HfSi₄C₄Sn (#8) by DFT-PBEsol -> unit cell volume 272.9 Å³, number of formula units Z 2